Calculations on holes in Cu2ZnGeTe4 in I-42m with HSE06+SOC yield a highest power factor over relaxation time (with a coefficient of at least 100 microvolt per K, 300 K) of 4.3 ×10¹⁰ W/(m K² s), a highest power factor over relaxation time (with a coefficient of at least 100 microvolt per K, 600 K) of 14 ×10¹⁰ W/(m K² s) and a highest power factor over relaxation time (with a coefficient of at least 100 microvolt per K, 900 K) of 31 ×10¹⁰ W/(m K² s).
Calculations on Ba4PtZn3 in Pmm2, #25 with r2SCAN yield an elastic constant (C44) of 11.7 GPa, an elastic constant (C55) of 9.5 GPa and an elastic constant (C66) of 3.1 GPa.
With r2SCAN, we obtain for Sr2MnRh4Sn3 in P-4m2, #115 a shear modulus of 32.5 GPa, a Young's modulus of 87.9 GPa, a Poisson ratio of 0.35, a density of 7.70 g/cm³, a hydrostatic bulk modulus of 98.7 GPa and a universal anisotropy index of 0.19.
Calculations on TaCo2Ru in P4/mmm, #123 with r2SCAN yield a formation energy of -0.15 eV/atom.